ZrBaN$_{2}$ (space group P4/nmm), V$_{\mathrm{Zr}}$, defect formation energy minimized over growth conditions / r2SCAN with HSE06 band edges / formation energy at the VBM for charge state +2 3.41 eV / formation energy at the VBM for charge state +1 4.18 eV / formation energy at the VBM for charge state 0 5.34 eV / formation energy at the VBM for charge state -1 6.56 eV / formation energy at the VBM for charge state -3 8.78 eV
BaZnBO$_{3}$F (space group P-6), V$_{\mathrm{F}}$, defect formation energy minimized over growth conditions / r2SCAN with HSE06 band edges / formation energy at the VBM for charge state +1 -2.92 eV / formation energy at the VBM for charge state 0 1.40 eV / formation energy at the VBM for charge state -1 4.99 eV
V$_{2}$Sr$_{2}$O$_{7}$ (space group C2/m), Vac$_{\mathrm{Sr}}$, defect formation energy minimized over growth conditions / r2SCAN with HSE06 band edges / formation energy at the VBM for charge state 0 4.28 eV / formation energy at the VBM for charge state -1 5.52 eV / formation energy at the VBM for charge state -2 7.13 eV
Er2Ge2O7 (space group P41212), Ge on Er's site, in the growth that favours it most / r2SCAN with HSE06 band edges (remark: further charges may be stable) / formation energy at the VBM for charge state +1 -1.39 eV / formation energy at the VBM for charge state 0 2.12 eV / formation energy at the VBM for charge state -1 5.48 eV
ordered In$_{0.25}$Al$_{0.75}$Sb (space group P-43m), Al$_{\mathrm{In}}$, defect formation energy minimized over growth conditions / r2SCAN+rVV10 with HSE06 band edges / formation energy at the VBM for charge state 0 -0.04 eV
CaS$_{2}$C$_{2}$N$_{2}$ (space group C2/c), Si$_{\mathrm{N}}$, reservoirs: phases into which the host would decompose / r2SCAN with HSE06 band edges / formation energy at the VBM for charge state +3 4.67 eV / formation energy at the VBM for charge state +2 5.36 eV / formation energy at the VBM for charge state +1 6.11 eV / formation energy at the VBM for charge state 0 7.52 eV / formation energy at the VBM for charge state -1 10.42 eV
Zn4(P2S6)3 (space group C2/m), P vacancy, site 4i at 0.02 0 0.85, in the growth that favours it most / r2SCAN+rVV10 with HSE06 band edges / formation energy at the VBM for charge state +2 1.41 eV / formation energy at the VBM for charge state +1 0.63 eV / formation energy at the VBM for charge state 0 2.03 eV / formation energy at the VBM for charge state -1 3.72 eV
beta-HfMo2O8 (space group C2/c), F on O's site, site 8f at 0.09 0.11 0.58, in the growth that favours it most / r2SCAN with HSE06 band edges (remark: further charges may be stable) / formation energy at the VBM for charge state +1 -2.23 eV / formation energy at the VBM for charge state 0 1.22 eV